First-principles data

Formula & Symmetry & Theory & Result \\
\hline
Hg10NiEu2 & I4/mmm, no. 139 & PBE+U & conventional cell volume (26 atoms) 690.3 Å³ \\
Ga3Al2PAs4 & Cm & DFT-PBE & conventional cell volume (20 atoms) 461.3 Å³ \\